{"compound": "ScAsO₄", "space_group": "Cmcm", "method": "r2SCAN meta-GGA", "frequency of the highest phonon mode [cm-1]": 977, "highest zone-center longitudinal optical phonon frequency [cm-1]": 977, "phonon band center [cm-1]": 411, "T_D derived from the average phonon frequency [K]": 789, "width of the largest phonon bandgap [cm-1]": 157, "zero-point vibrational energy (ZPVE) [meV atom⁻¹]": 76.5}
{"compound": "Mg₂(BO₃)F", "space_group": "Pnma", "method": "r2SCAN meta-GGA", "frequency of the highest phonon mode [cm-1]": 1466, "highest zone-center longitudinal optical phonon frequency [cm-1]": 1466, "phonon band center [cm-1]": 492, "T_D derived from the average phonon frequency [K]": 943, "width of the largest phonon bandgap [cm-1]": 231, "zero-point vibrational energy (ZPVE) [meV atom⁻¹]": 91.4}
{"compound": "La₂TeS₂", "space_group": "Immm", "method": "r²SCAN+rVV10", "frequency of the highest phonon mode [cm-1]": 325, "highest zone-center longitudinal optical phonon frequency [cm-1]": 325, "phonon band center [cm-1]": 146, "T_D derived from the average phonon frequency [K]": 279, "width of the largest phonon bandgap [cm-1]": 9, "zero-point vibrational energy (ZPVE) [meV atom⁻¹]": 27.1}
{"compound": "KCuSe", "space_group": "P6₃/mmc", "method": "r2SCAN meta-GGA", "frequency of the highest phonon mode [cm-1]": 219, "highest zone-center longitudinal optical phonon frequency [cm-1]": 211, "phonon band center [cm-1]": 126, "T_D derived from the average phonon frequency [K]": 242, "width of the largest phonon bandgap [cm-1]": 0, "zero-point vibrational energy (ZPVE) [meV atom⁻¹]": 23.5}
{"compound": "ZnInAsSe", "space_group": "R3m", "method": "r²SCAN+rVV10", "frequency of the highest phonon mode [cm-1]": 254, "highest zone-center longitudinal optical phonon frequency [cm-1]": 254, "phonon band center [cm-1]": 147, "T_D derived from the average phonon frequency [K]": 283, "width of the largest phonon bandgap [cm-1]": 7, "zero-point vibrational energy (ZPVE) [meV atom⁻¹]": 27.4}
{"compound": "RbLaSe₂", "space_group": "R3̄m", "method": "r²SCAN+rVV10", "frequency of the highest phonon mode [cm-1]": 198, "highest zone-center longitudinal optical phonon frequency [cm-1]": 198, "phonon band center [cm-1]": 106, "T_D derived from the average phonon frequency [K]": 204, "width of the largest phonon bandgap [cm-1]": 0, "zero-point vibrational energy (ZPVE) [meV atom⁻¹]": 19.8}
{"compound": "Ba₂Mg₂As₂O", "space_group": "C2/m", "method": "r2SCAN meta-GGA", "frequency of the highest phonon mode [cm-1]": 602, "highest zone-center longitudinal optical phonon frequency [cm-1]": 602, "phonon band center [cm-1]": 185, "T_D derived from the average phonon frequency [K]": 355, "width of the largest phonon bandgap [cm-1]": 201, "zero-point vibrational energy (ZPVE) [meV atom⁻¹]": 34.4}
{"compound": "Pd₂CrO₆", "space_group": "P1̄", "method": "r²SCAN+rVV10", "remark": "may be too low, without LO-TO splitting", "frequency of the highest phonon mode [cm-1]": 619}